Computed values

## Ti4CuO2 (P63/mmc)
r2SCAN meta-GGA results
net magnetic moment: 0.00 μB/formula unit

## SrSi₄O₉ (P6̄c2, hexagonal)
r2SCAN meta-GGA results
net magnetic moment: 0.00 μB/formula unit

## Hg2VO4 (Fd-3m)
PBE+U results
net magnetic moment: 0.00 μB/formula unit

## K₅RbO₃ (P3m1, trigonal)
r2SCAN meta-GGA results
net magnetic moment: 0.00 μB/formula unit

## BiIrSc (I4mm, tetragonal)
r2SCAN+rVV10 results
net magnetic moment: 0.07 μB/formula unit

## TaIrCo4 (F-43m)
HISS results
net magnetic moment: 7.48 μB/formula unit

## LuBO₃ (lutetium borate) (P2₁2₁2₁, orthorhombic)
DFT (PBE) results
net magnetic moment: 0.00 μB/formula unit

## Ag₃Pt₄Mn₂Fe₃ (P2/m, monoclinic)
r2SCAN meta-GGA results
remark: another spin order may be lower
net magnetic moment: 12.32 μB/formula unit

## Al₂Co₅Ti₃ (P4/mmm, tetragonal)
WC results
remark: another spin order may be lower
net magnetic moment: 2.11 μB/formula unit

## Pu₃InNa₃Se₈ (R3̄m, rhombohedral)
r2SCAN+rVV10 results
net magnetic moment: 14.00 μB/formula unit

## Co₈Fe (I4/mmm, tetragonal)
r2SCAN meta-GGA results
net magnetic moment: 18.25 μB/formula unit

## FeCoAg₂O₄ (R3̄m, rhombohedral)
r2SCAN+U results
net magnetic moment: 0.00 μB/formula unit